Ga3Al2As5 in Cm by SevenNet-l3i5 (machine-learned potential) -> cell volume V 475.9 Å³, number of atoms in the cell 20
Nb2Pd2GeSi in Pmc2_1 by HSEsol -> conventional cell volume 180.0 Å³, number of atoms in the cell 12, volume per atom 15.00 Å³